GaAlTeS [P3m1, #156]
functional: DFT-HSE06
calculated single-layer band gap: 1.78 eV